Compound & Symmetry & Theory & Remark & Result \\
\hline
Ni$_{7}$Ge & Fm$\bar{3}$m & PBEsol+DMFT & - & coefficient of the T-linear term in the electronic heat capacity 79.344 mJ/(mol K²) \\
Y5Cu2In & I4/mcm & DFT-r2SCAN & - & hull distance 27 meV per atom; cohesive energy per atom 4.14 eV per atom; DOS at E$_{F}$ 1.06 per eV per atom; Sommerfeld constant without mass enhancement 20.08 mJ/(mol K²); D$_{calc}$ 5.54 g/cm^3 \\
ZrReCo & Imma & a learned potential, quasi-harmonic to first order, at constant pressure, without any electrons' part, on a structure that the potential relaxed and DFT didn't & - & molar heat capacity C$_{p}$ at room temperature using a machine-learning force field 71.7 J/(mol K) \\
a-Si$_{0.75}$Al$_{0.25}$O$_{x}$N$_{y}$ (N/(N+O) = 0.51) & - & r2SCAN+rVV10 & a learned potential made the glass & phonon entropy S$_{ph}$ (T = 300 K) 1.40 k_B per atom; ZPE 105 meV per atom \\
Sc$_{5}$RuAl$_{4}$ & P4/mmm & PBEsol+DMFT & - & coefficient of the T-linear term in the electronic heat capacity 9.52 mJ/(mol K²) \\
SrPt2 & Fd-3m & DFT-r2SCAN & - & vibrational contribution to the entropy at 50 K 18.9 J/(mol K); vibrational contribution to the entropy at 100 K 52.8 J/(mol K); vibrational contribution to the entropy at 200 K 98.7 J/(mol K); vibrational contribution to the entropy at 298 K 127.5 J/(mol K); vibrational contribution to the entropy at 600 K 179.1 J/(mol K); vibrational contribution to the entropy at 1000 K 217.2 J/(mol K) \\
V$_{2}$NiPt$_{5}$ & Pbam & DFT-r2SCAN & - & hull distance 26 meV per atom; cohesive energy per atom 5.79 eV per atom; DOS at E$_{F}$ 0.92 per eV per atom; Sommerfeld constant without mass enhancement 17.28 mJ/(mol K²); D$_{calc}$ 16.53 g/cm^3; DFT+SOC formation energy -0.473 eV per atom \\
Sr$_{2}$CdUO$_{6}$ & P2$_{1}$/c & DFT-r2SCAN & - & vibrational contribution to the entropy at 50 K 24 J/(mol K); vibrational contribution to the entropy at 100 K 79 J/(mol K); vibrational contribution to the entropy at 200 K 182 J/(mol K); vibrational contribution to the entropy at 298 K 260 J/(mol K); vibrational contribution to the entropy at 600 K 419 J/(mol K); vibrational contribution to the entropy at 1000 K 543 J/(mol K) \\